Calculated properties

We ran r²SCAN+rVV10 on NaAu2Sb2 (C2/m, No. 12) and found that its ρλ along the worst axis is 56.4 ×10⁻¹⁶ Ω m².